First-principles data

Within r²SCAN, Cs2Ba2TeO6 in C2/m is found to have a density of states effective mass for electrons of 0.52 m_e, an effective density of states in the conduction band at 300 K of 9.5e+18 cm^-3, a ΔE to next CB of 1.54 eV, a mh* of 2.9 m_e, a density of states effective mass of holes of 4.3 m_e and an effective density of states for holes at T = 300 K of 2.2e+20 cm^-3.
Within r²SCAN+rVV10, Rb7O2I3 in #65 is found to have a density of states effective mass for electrons of 0.34 m_e, an effective density of states in the conduction band at 300 K of 5e+18 cm^-3, a ΔE to next CB of 0.53 eV, a mh* of 1.5 m_e, a density of states effective mass of holes of 3.3 m_e and an effective density of states for holes at T = 300 K of 1.5e+20 cm^-3.
Within r²SCAN, NdAsO4 in P21/c is found to have a density of states effective mass for electrons of 0.48 m_e, an effective density of states in the conduction band at 300 K of 8.4e+18 cm^-3, a ΔE to next CB of 0.71 eV, a mh* of 6.2 m_e, a density of states effective mass of holes of 6.8 m_e and an effective density of states for holes at T = 300 K of 4.5e+20 cm^-3.
Within r²SCAN, KYC8O8 in P4/mcc is found to have a density of states effective mass for electrons of 1.3 m_e, an effective density of states in the conduction band at 300 K of 3.5e+19 cm^-3, a ΔE to next CB of 0.18 eV, a mh* of 2.7 m_e, a density of states effective mass of holes of 8.2 m_e and an effective density of states for holes at T = 300 K of 5.9e+20 cm^-3.
Mg2CoTa2O8 in #15 was studied in r²SCAN+U, where its density of states effective mass for electrons equals 6.7 m_e, its effective density of states in the conduction band at 300 K equals 4.3e+20 cm^-3, its spacing of the two lowest conduction bands in the spin channel of the CBM equals 0.00 eV, its energy of the opposite-spin conduction band minimum above the CBM equals 0.49 eV, its mh* equals 6.6 m_e and its density of states effective mass of holes equals 3.8 m_e.
NaGaCl4 in #19 was studied in r²SCAN+rVV10, where its density of states effective mass for electrons equals 0.56 m_e, its effective density of states in the conduction band at 300 K equals 1.1e+19 cm^-3, its ΔE to next CB equals 0.52 eV, its mh* equals 9.5 m_e, its density of states effective mass of holes equals 9.3 m_e and its effective density of states for holes at T = 300 K equals 7.2e+20 cm^-3.
Rb2HoYSe4 in #10 was studied in r²SCAN+rVV10, where its density of states effective mass for electrons equals 1.2 m_e, its effective density of states in the conduction band at 300 K equals 3.2e+19 cm^-3, its ΔE to next CB equals 0.01 eV, its mh* equals 0.72 m_e, its density of states effective mass of holes equals 1.4 m_e and its effective density of states for holes at T = 300 K equals 4.3e+19 cm^-3.
Within r²SCAN+rVV10, Rb2PbSn2Se4 in #12 is found to have a density of states effective mass for electrons of 0.75 m_e, an effective density of states in the conduction band at 300 K of 1.6e+19 cm^-3, a ΔE to next CB of 0.44 eV, a mh* of 0.51 m_e, a density of states effective mass of holes of 2.6 m_e and an effective density of states for holes at T = 300 K of 1.1e+20 cm^-3.
olivine-type NaYGeO4 was studied in r²SCAN, where its density of states effective mass for electrons equals 0.46 m_e, its effective density of states in the conduction band at 300 K equals 7.7e+18 cm^-3, its ΔE to next CB equals 1.12 eV, its mh* equals 3.4 m_e, its density of states effective mass of holes equals 6.7 m_e and its effective density of states for holes at T = 300 K equals 4.4e+20 cm^-3.
RbCaSbCl6 in #149 was studied in r²SCAN+rVV10, where its density of states effective mass for electrons equals 1.9 m_e, its effective density of states in the conduction band at 300 K equals 6.7e+19 cm^-3, its ΔE to next CB equals 0.27 eV, its mh* equals 13 m_e, its density of states effective mass of holes equals 14 m_e and its effective density of states for holes at T = 300 K equals 1.3e+21 cm^-3.
C12H9BrN2 in P-1 was studied in r²SCAN+rVV10, where its density of states effective mass for electrons equals 4.3 m_e, its effective density of states in the conduction band at 300 K equals 2.2e+20 cm^-3, its ΔE to next CB equals 0.26 eV, its mh* equals 13 m_e, its density of states effective mass of holes equals 14 m_e and its effective density of states for holes at T = 300 K equals 1.3e+21 cm^-3.
Ba4FePu3O12 in P-1 was studied in r²SCAN+U, where its density of states effective mass for electrons equals 8.9 m_e, its effective density of states in the conduction band at 300 K equals 6.7e+20 cm^-3, its spacing of the two lowest conduction bands in the spin channel of the CBM equals 0.00 eV, its energy of the opposite-spin conduction band minimum above the CBM equals 0.70 eV, its mh* equals 8.1 m_e and its density of states effective mass of holes equals 5.2 m_e.
Within r²SCAN, BaSm2PdO5 in P4/mbm is found to have a density of states effective mass for electrons of 8.9 m_e, an effective density of states in the conduction band at 300 K of 6.6e+20 cm^-3, a ΔE to next CB of 0.00 eV, a mh* of 3.7 m_e, a density of states effective mass of holes of 9.1 m_e and an effective density of states for holes at T = 300 K of 6.9e+20 cm^-3.
Within r²SCAN+rVV10, Ag3PuCl6 in #148 is found to have a density of states effective mass for electrons of 13 m_e, an effective density of states in the conduction band at 300 K of 1.2e+21 cm^-3, a spacing of the two lowest conduction bands in the spin channel of the CBM of 0.00 eV, an energy of the opposite-spin conduction band minimum above the CBM of 1.23 eV, a density of states effective mass of holes of 20 m_e and an effective density of states for holes at T = 300 K of 2.2e+21 cm^-3.
FrAuPuSe3 in #63 was studied in r²SCAN+rVV10, where its density of states effective mass for electrons equals 7.5 m_e, its effective density of states in the conduction band at 300 K equals 5.1e+20 cm^-3, its spacing of the two lowest conduction bands in the spin channel of the CBM equals 0.00 eV, its mh* equals 1.9 m_e, its density of states effective mass of holes equals 2.9 m_e and its effective density of states for holes at T = 300 K equals 1.2e+20 cm^-3.
Within r²SCAN+rVV10, ordered GaSe0.75S0.25 in #186 is found to have a density of states effective mass for electrons of 1.2 m_e, an effective density of states in the conduction band at 300 K of 3.5e+19 cm^-3, a ΔE to next CB of 0.00 eV, a mh* of 0.43 m_e, a density of states effective mass of holes of 0.89 m_e and an effective density of states for holes at T = 300 K of 2.1e+19 cm^-3.
Within r²SCAN+rVV10, C24H24FeN6O2Se2 in #2 is found to have a density of states effective mass for electrons of 3.9 m_e, an effective density of states in the conduction band at 300 K of 1.9e+20 cm^-3, a spacing of the two lowest conduction bands in the spin channel of the CBM of 0.05 eV, an energy of the opposite-spin conduction band minimum above the CBM of 0.07 eV, a mh* of 19 m_e and a density of states effective mass of holes of 6.0 m_e.
Within r²SCAN, BeAl2Se4 in #82 is found to have a density of states effective mass for electrons of 0.46 m_e, an effective density of states in the conduction band at 300 K of 7.7e+18 cm^-3, a ΔE to next CB of 0.00 eV, a mh* of 0.88 m_e, a density of states effective mass of holes of 4.4 m_e and an effective density of states for holes at T = 300 K of 2.3e+20 cm^-3.
Within r²SCAN+rVV10, K6BaCl8 in Fm-3m is found to have a density of states effective mass for electrons of 0.46 m_e, an effective density of states in the conduction band at 300 K of 7.7e+18 cm^-3, a ΔE to next CB of 0.52 eV, a mh* of 9.6 m_e, a density of states effective mass of holes of 23 m_e and an effective density of states for holes at T = 300 K of 2.7e+21 cm^-3.
Within r²SCAN, CaIrF6 in #225 is found to have a density of states effective mass for electrons of 5.8 m_e, an effective density of states in the conduction band at 300 K of 3.5e+20 cm^-3, a spacing of the two lowest conduction bands in the spin channel of the CBM of 2.86 eV, an energy of the opposite-spin conduction band minimum above the CBM of 2.66 eV, a mh* of 7.1 m_e and a density of states effective mass of holes of 12 m_e.
Within r²SCAN+U+rVV10, C4H12N2O10P2V2 in #14 is found to have a density of states effective mass for electrons of 23 m_e, an effective density of states in the conduction band at 300 K of 2.7e+21 cm^-3, a spacing of the two lowest conduction bands in the spin channel of the CBM of 0.00 eV, a mh* of 10 m_e, an effective mass of holes within the layers of 6.9 m_e and a density of states effective mass of holes of 11 m_e.
Within r²SCAN, CuZnF4 in #15 is found to have a density of states effective mass for electrons of 18 m_e, an effective density of states in the conduction band at 300 K of 2e+21 cm^-3, a spacing of the two lowest conduction bands in the spin channel of the CBM of 0.00 eV, a mh* of 31 m_e, a density of states effective mass of holes of 16 m_e and an effective density of states for holes at T = 300 K of 1.6e+21 cm^-3.
Tm2ZnS4 in #62 was studied in r²SCAN, where its density of states effective mass for electrons equals 1.2 m_e, its effective density of states in the conduction band at 300 K equals 3.2e+19 cm^-3, its ΔE to next CB equals 0.00 eV, its mh* equals 0.80 m_e, its density of states effective mass of holes equals 0.87 m_e and its effective density of states for holes at T = 300 K equals 2e+19 cm^-3.
Within r²SCAN+rVV10, Cs3SbBr6 in #84 is found to have a density of states effective mass for electrons of 0.82 m_e, an effective density of states in the conduction band at 300 K of 1.9e+19 cm^-3, a ΔE to next CB of 0.12 eV, a mh* of 3.8 m_e, a density of states effective mass of holes of 6.1 m_e and an effective density of states for holes at T = 300 K of 3.8e+20 cm^-3.